First-principles data

| Crystal | Symmetry | Theory | Remark | B/G | Longitudinal elastic wave velocity (vl) [km s⁻¹] | Transverse wave speed cT [km s⁻¹] | Average sound speed v_avg [km s⁻¹] | Debye temperature θD [K] | κ_min [W m⁻¹ K⁻¹] |
|---|---|---|---|---|---|---|---|---|---|
| NiAgAs2 | P-3m1 | r²SCAN | metallic, and in good metals electrons carry most of the heat | 5.24 | 4.10 | 1.60 | 1.81 | 209 | 0.61 |
| tetragonal Rh4Zn3Ge | P4/mmm, no. 123 | r²SCAN | metallic, and in good metals electrons carry most of the heat | 2.26 | 5.55 | 2.92 | 3.27 | 411 | 1.1 |
| tetragonal Ta2VFe5B2 | P4/mbm, no. 127 | r²SCAN | metallic, and in good metals electrons carry most of the heat | 1.40 | 6.29 | 3.81 | 4.21 | 565 | 1.6 |
| tetragonal Zr2IrGa2 | P4/mnc, no. 128 | r²SCAN | metallic, and in good metals electrons carry most of the heat | 1.49 | 5.33 | 3.17 | 3.51 | 402 | 0.96 |
| cubic Zr4Ir7Sn6 | Im-3m, no. 229 | r²SCAN | metallic, and in good metals electrons carry most of the heat | 2.06 | 4.88 | 2.65 | 2.96 | 333 | 0.81 |
| RbAuI3 | C2/m | r2SCAN+rVV10 | - | 2.84 | 2.01 | 0.98 | 1.10 | 96 | 0.19 |
| C8H6Cl2CuN2 | C2/m | r2SCAN+rVV10 | - | 2.46 | 4.02 | 2.07 | 2.31 | 312 | 0.93 |
| orthorhombic MnPt2Zn8 | Immm, no. 71 | r²SCAN | metallic, and in good metals electrons carry most of the heat | 3.65 | 4.01 | 1.79 | 2.02 | 247 | 0.71 |
| tetragonal La3ZnAl2 | P4/mmm, no. 123 | r²SCAN | metallic, and in good metals electrons carry most of the heat | 1.78 | 3.98 | 2.26 | 2.51 | 248 | 0.52 |
| monoclinic Ru(Se2O5)(SeO4) | Cc, no. 9 | r²SCAN | - | 1.80 | 3.96 | 2.24 | 2.49 | 300 | 0.77 |
| hexagonal Tb2Ni12As7 | P-6, no. 174 | r²SCAN | metallic, and in good metals electrons carry most of the heat | 2.97 | 5.07 | 2.44 | 2.75 | 343 | 0.97 |
| tetragonal La2YMg5 | I4/mmm, no. 139 | r²SCAN | metallic, and in good metals electrons carry most of the heat | 2.02 | 4.10 | 2.24 | 2.50 | 245 | 0.52 |
| monoclinic MnRuAs4 | P2/m, no. 10 | r²SCAN | metallic, and in good metals electrons carry most of the heat | 1.22 | 5.31 | 3.33 | 3.67 | 423 | 1.0 |
| layered perovskite K2MgF4 | - | r²SCAN | - | 1.88 | 5.63 | 3.14 | 3.49 | 425 | 1.1 |
| BaAg2TiF8 | P2/m | r²SCAN | - | 3.09 | 3.46 | 1.64 | 1.85 | 220 | 0.60 |
| tetragonal Sc3Rh2Al | P4/mmm, no. 123 | r²SCAN | metallic, and in good metals electrons carry most of the heat | 2.39 | 5.58 | 2.89 | 3.24 | 371 | 0.94 |